Calculated properties

Compound; Space group; Functional; Remark; Result
gallium silver telluride (GaAgTe2); P-421m, #113; r²SCAN; -; "unit cell volume 211.5 Å³; number of formula units Z 2; volume per atom 26.43 Å³"
zirconium vanadium antimonide (ZrVSb); I4/mmm, #139; SevenNet-l3i5 (machine-learned potential); -; unit cell volume (12 atoms) 234.2 Å³
intermetallic Ca2AgAu; Amm2, #38; PET-OMAD-S (machine-learned potential); -; unit cell volume (Z = 2) 199.8 Å³
TiGeTe6; C2/m; r2SCAN+D3(BJ); -; "unit cell volume 948.6 Å³; number of atoms in the cell 32; volume per atom 29.64 Å³"
tantalum molybdenum nitride (TaMo7N12); Cm, #8; r²SCAN; -; "unit cell volume 404.8 Å³; number of atoms in the cell 40"
titanium chromium manganese carbide (TiCrMnC); P4/nmm, #129; r²SCAN; -; "unit cell volume 192.6 Å³; number of atoms in the cell 16"
Mg5CdZn2O8; P4/mmm; MACE-MPA-0 (machine-learned potential); -; "unit cell volume 167.2 Å³; number of formula units Z 1"
Al; Pm-3n, #223; PET-OMat-S (machine-learned potential); -; unit cell volume (8 atoms) 134.2 Å³
Nb3TaCN; Cm, #8; GGA-PBEsol; -; "unit cell volume 163.0 Å³; number of atoms in the cell 12"
Cs2SrSnGeTe4; Cm; SevenNet-0 (machine-learned potential); -; "unit cell volume (18 atoms) 762.7 Å³; volume per atom 42.37 Å³"
intermetallic BaAg6Au6; Immm, #71; r²SCAN; -; unit cell volume (Z = 2) 514.5 Å³
Ni7Fe22O40; P-1; r2SCAN+U; -; unit cell volume (Z = 1) 734.2 Å³
ScSI; Pmmn, #59; rVV10; it relaxed far from the starting structure; "unit cell volume 178.1 Å³; number of atoms in the cell 6; volume per atom 29.69 Å³"
scandium indium aluminum oxide (ScInAl2O6); P-3m1, #164; r2SCAN+rVV10; -; "unit cell volume (Z = 1) 105.4 Å³; volume per atom 10.54 Å³"
sodium barium nitride (NaBa3N); Pm-3m, #221; r²SCAN; -; "unit cell volume 191.4 Å³; number of atoms in the cell 5"
In2GaAlS6; Cm; SevenNet-0 (machine-learned potential); -; unit cell volume (20 atoms) 432.3 Å³
Al5InGa2Te3Se5; Pm; PBE+D3(BJ); -; "unit cell volume 437.0 Å³; number of formula units Z 1"
intermetallic ZrRh; Cmcm, #63; r2SCAN+rVV10; -; "unit cell volume 286.4 Å³; number of atoms in the cell 16; volume per atom 17.90 Å³"
LiCdAlTe3; Cm; HSE; -; "unit cell volume (Z = 2) 379.0 Å³; volume per atom 31.58 Å³"
WSeO6; P6/mmm, #191; DFT-LDA; -; "unit cell volume 325.8 Å³; number of atoms in the cell 24; volume per atom 13.57 Å³"
CrB-type CoY; -; r²SCAN; -; "unit cell volume 166.5 Å³; number of formula units Z 4; volume per atom 20.81 Å³"
α-Ti; P63/mmc; GGA-PBEsol; -; "unit cell volume 33.36 Å³; number of atoms in the cell 2"
CsCl-type CoSi; Pm-3m, #221; GGA-PBEsol; -; unit cell volume (2 atoms) 20.88 Å³
intermetallic Mn5Ni8Sn3; Pm-3m, #221; r²SCAN; -; "unit cell volume (Z = 1) 213.9 Å³; volume per atom 13.37 Å³"
intermetallic Ga2AlBi3; P63mc, #186; PET-OMat-S (machine-learned potential); -; "unit cell volume 406.1 Å³; number of formula units Z 2; volume per atom 33.84 Å³"
intermetallic Ag4Au2In; Cm, #8; GGA-PBEsol; -; unit cell volume (Z = 2) 242.7 Å³
KAgThCl6; P-6; r2SCAN+rVV10; -; unit cell volume (Z = 1) 220.2 Å³
hafnium tungsten oxide (HfWO4); Pc, #7; GGA-PBE; -; "unit cell volume 140.1 Å³; number of formula units Z 2"
NbTiCN; Pmm2, #25; MACE-MPA-0 (machine-learned potential); -; "unit cell volume 43.47 Å³; number of atoms in the cell 4"
thorium technetium silicide (ThTc2Si2); I4/mmm, #139; r²SCAN; -; "unit cell volume 177.9 Å³; number of formula units Z 2"
Ga2AsBi; I-42d; optPBE-vdW; -; "unit cell volume 456.8 Å³; number of atoms in the cell 16; volume per atom 28.55 Å³"
InAs; Pnnm; r2SCAN+rVV10; -; "unit cell volume 225.0 Å³; number of formula units Z 4; volume per atom 28.13 Å³"